Computed values

* CaNiAgSi$_{2}$ (calcium nickel silver silicide) (space group F222, no. 22): HISS unit-cell volume (Z = 4) 340.1 Å³